Simulation summary

MoGeC2 [P3m1]
functional: PBEsol
conventional cell volume: 98.07 Å³
number of formula units Z: 2

Sr₄AlNbO₈ [C2/m]
functional: PET-MAD-S 1.6 (machine-learned potential)
cell volume V: 382.4 Å³
number of atoms in the cell: 28
volume per atom: 13.66 Å³

MgNi₂O₃ [Immm]
functional: PBEsol
conventional cell volume (12 atoms): 108.4 Å³

perovskite KMgF₃ [Pm-3m]
functional: PBEsol
cell volume V: 63.26 Å³
number of atoms in the cell: 5
volume per atom: 12.65 Å³

Ca2PbBr6 [P-31m]
functional: HSE06
volume of the unit cell: 312.0 Å³
number of formula units Z: 1

Ba₂ZrPbO₆ [P4/mmm]
functional: SevenNet-0+D3(BJ) (machine-learned potential)
unit cell volume (Z = 1): 156.0 Å³
volume per atom: 15.60 Å³

BaAg₂HfSe₃S [P1]
functional: PBEsol
unit-cell volume (8 atoms): 210.7 Å³

Mg₂SeI₂ [P-3m1]
functional: r2SCAN+rVV10
conventional cell volume (5 atoms): 141.2 Å³
volume per atom: 28.23 Å³

YReC [C2/m]
functional: r2SCAN+rVV10
cell volume (12 atoms): 187.3 Å³
volume per atom: 15.61 Å³

BaAgP [P63/mmc]
functional: MACE-MPA-0 (machine-learned potential)
volume of the unit cell (6 atoms): 157.9 Å³

AgGa [R-3m]
functional: PBEsol
unit cell volume (hexagonal axes, 6 atoms): 99.54 Å³

Sr4Bi3 [I-43d]
functional: LAK
unit cell volume: 1100 Å³
number of formula units Z: 4
volume per atom: 39.27 Å³

MgAl₂GeAs₄ [I-4]
functional: r2SCAN+rVV10
volume of the conventional unit cell: 376.3 Å³
number of formula units Z: 2
volume per atom: 23.52 Å³

Ca₄Al₅ [P6₃/mmc]
functional: r2SCAN
conventional cell volume (18 atoms): 454.0 Å³

Pt5Pd [P4/mmm]
functional: EAM (force field)
unit-cell volume (6 atoms): 89.78 Å³
volume per atom: 14.96 Å³

ZrTiPbO₂ [Cmcm]
functional: SevenNet-l3i5 (machine-learned potential)
remark: doubtful: it relaxed to a cell whose proportions differ from the given one's by over 8%
cell volume V (20 atoms): 326.2 Å³
volume per atom: 16.31 Å³

Ni₄SnGe₃ [P2₁/m]
functional: r2SCAN
volume of the unit cell: 228.8 Å³
number of formula units Z: 2

WP₂ [P-6m2]
functional: PBE
volume of the conventional unit cell (Z = 1): 50.06 Å³

Sc₂Sn [P4/nmm]
functional: r2SCAN
unit cell volume: 143.4 Å³
number of formula units Z: 2

SrSb2S4 [Cc]
functional: r2SCAN+rVV10
conventional cell volume (28 atoms): 714.6 Å³
volume per atom: 25.52 Å³

CrMo₃C₂N₂ [P-6m2]
functional: r2SCAN
cell volume (8 atoms): 77.98 Å³

Mo₄GaTe₄Se₄ [F-43m]
functional: SevenNet-0 (machine-learned potential)
conventional cell volume (Z = 4): 1252 Å³

Fe₇Ge [I4/mmm]
functional: r2SCAN
unit cell volume (Z = 2): 194.2 Å³

Cs₂RbPuBr₆ [P2₁/c]
functional: r2SCAN+U
cell volume: 867.8 Å³
number of atoms in the cell: 20
volume per atom: 43.39 Å³

CsFeF₄ [Cmcm]
functional: PBE
cell volume (Z = 4): 504.5 Å³

AuAgCd₂Pb₂ [F222]
functional: AM05
volume of the unit cell (24 atoms): 555.9 Å³

CsBaRh₄Ge₄ [P4/mmm]
functional: r2SCAN
cell volume V: 232.1 Å³
number of atoms in the cell: 10
volume per atom: 23.21 Å³

FeGaAl [I4mm]
functional: MACE-MPA-0 (machine-learned potential)
volume of the unit cell (Z = 2): 77.06 Å³

Rb2HfIBr5 [I4mm]
functional: PET-OMat-S (machine-learned potential)
cell volume V (Z = 2): 695.7 Å³

FeCo₆NiPd [Cm]
functional: r2SCAN
cell volume V (Z = 2): 205.2 Å³

TiRhAs [F-43m]
functional: PBEsol
cell volume: 197.4 Å³
number of formula units Z: 4

C8H7IO2Ru [P-1]
functional: r2SCAN+D3(BJ)
volume of the conventional unit cell (Z = 2): 477.5 Å³